DFT results

AgInSnS4 in Imma by r²SCAN -> enthalpy of formation -0.56 eV/atom
Pb2HfS4 in Pbam by r²SCAN+rVV10 -> enthalpy of formation -1.14 eV/atom
TiFeCo2Ir2Al2 in P-4m2 by r²SCAN -> enthalpy of formation -0.73 eV/atom
MgLa2 in I4/mmm by vdW-DF3-opt2 -> enthalpy of formation -0.05 eV/atom
Mg4LaZn in Pmma by r²SCAN (remark: doubtful: it includes the strain energy of another functional's geometry) -> enthalpy of formation -0.15 eV/atom
filled skutterudite CaFe4Sb12 by HSE06 -> enthalpy of formation -0.04 eV/atom
Re2C in P63/mmc by LDA -> enthalpy of formation -0.12 eV/atom
Bi2Sb4O8Se in P-1 by HSE06 -> enthalpy of formation -1.09 eV/atom
SrMn3Br8 in R-3m by r²SCAN+U+rVV10 -> enthalpy of formation -1.50 eV/atom
DyCuNiGe2 in I-4m2 by MACE-MPA-0 (machine-learned potential) -> enthalpy of formation -0.60 eV/atom
InAlSe2 in P-1 by TM (remark: doubtful: it includes the strain energy of another functional's geometry) -> enthalpy of formation -0.63 eV/atom
Sb in Pmma by r²SCAN+rVV10 -> enthalpy of formation 0.04 eV/atom; vs experiment: Sb (amorphous, IV, explosive): formation enthalpy = 2.54 kcal/mol (298 K, relative to crystalline Sb III)